Computed values

We ran DFT (PBEsol) on Zr₂CuP (Amm2) and found that its bulk modulus K is 158 GPa. We ran DFT (PBEsol) on MgSc₂In (P4/mmm) and found that its bulk modulus K is 64 GPa. We ran r2SCAN+rVV10 on AgIn₃P₂Se₂ (P4̄m2) and found that its bulk modulus K is 61 GPa. When Ca2YO3 (P-3m1) is calculated with HISS, the bulk modulus K is 137 GPa. When In₄PAs₂Sb (P4̄2m) is calculated with r2SCAN meta-GGA, the bulk modulus K is 54 GPa. When MnP-type NiGe is calculated with r2SCAN meta-GGA, the bulk modulus K is 149 GPa. We ran r2SCAN+U on HfV₂O₆ (Pbcn) and found that its bulk modulus K is 185 GPa. We ran r2SCAN+rVV10 on Y₃ScC₂ (C2/m) and found that its bulk modulus K is 68 GPa. We ran r2SCAN+rVV10 on Al₁₁O₁₅N (P1) and found that its bulk modulus K is 223 GPa. When CaLa2O4 (Fd-3m) is calculated with r2SCAN meta-GGA, the bulk modulus K is 96 GPa. We ran r2SCAN+D4 on GeAs₄Te₇ (P3̄m1) and found that its bulk modulus K is 35 GPa. We ran r2SCAN+rVV10 on HgCdP4 (Pc) and found that its bulk modulus K is 64 GPa. We ran r2SCAN meta-GGA on Sr3LaSc8O16 (Pm) and found that its bulk modulus K is 158 GPa. When YMg₂Rh₂ (P4/mbm) is calculated with r2SCAN meta-GGA, the bulk modulus K is 97 GPa. When Pt₂MnAl (P4/mmm) is calculated with r2SCAN meta-GGA, the bulk modulus K is 188 GPa. We ran r2SCAN meta-GGA on mawsonite (Cu₆Fe₂SnS₈) and found that its bulk modulus K is 76 GPa. When Sr₆Nb₇O₂₁ (R3̄) is calculated with r2SCAN meta-GGA, the bulk modulus K is 194 GPa. We ran r2SCAN meta-GGA on SrMg₂Ir₂ (I4/mmm) and found that its bulk modulus K is 81 GPa. We ran r2SCAN meta-GGA on EuCuSn2 (Cmcm) and found that its bulk modulus K is 60 GPa. We ran r2SCAN meta-GGA on Y3InN (Pm-3m) and found that its bulk modulus K is 92 GPa. We ran r2SCAN meta-GGA on LN-type ZnSnO₃ and found that its bulk modulus K is 195 GPa. We ran r2SCAN+rVV10 on CdZnTe₂ (R3m) and found that its bulk modulus K is 46 GPa. We ran r2SCAN+U on Pt₇VO₁₆ (C2/m) and found that its bulk modulus K is 239 GPa. We ran r2SCAN meta-GGA on Ba2SrPt9 (R-3m) and found that its bulk modulus K is 136 GPa.